DFT results

## EuRu<sub>2</sub>GaAs (europium ruthenium gallium arsenide) in I4mm
MACE-MPA-0 (machine-learned potential) results
unit cell volume: 190.4 Å³
number of formula units Z: 2

## 2H-NbSe2 in P63/mmc
r²SCAN+D3(BJ) results
unit cell volume (Z = 2): 133.8 Å³

## Cs<sub>3</sub>Y<sub>3</sub>PuO<sub>8</sub> (cesium yttrium plutonium oxide) in R-3m
r²SCAN results
unit cell volume (hexagonal axes, 45 atoms): 887.4 Å³

## TiTa2Co3 in R-3m
PBE results
unit cell volume (hexagonal axes): 245.3 Å³
number of atoms in the cell: 18
volume per atom: 13.63 Å³

## SrSnS2 in Amm2
PBEsol results
unit cell volume (Z = 2): 191.8 Å³
volume per atom: 23.97 Å³

## Ag<sub>2</sub>B<sub>2</sub>Te<sub>3</sub>Se in C2
PET-OMat-S (machine-learned potential) results
unit cell volume: 372.3 Å³
number of formula units Z: 2
volume per atom: 23.27 Å³

## HfNiZn in P-62m
r²SCAN results
unit cell volume: 135.1 Å³
number of atoms in the cell: 9

## BaZnCdO<sub>3</sub> (barium zinc cadmium oxide) in Imm2
r²SCAN results
unit cell volume (12 atoms): 177.0 Å³
volume per atom: 14.75 Å³